At the r²SCAN-L level, the point defect Hf(Pb) in rock-salt PbSe (space group Fm-3m) (3.7% Hf) shows a net spin moment of the cell of 0.000 μB and a largest spin moment on one atom of 0.001 μB.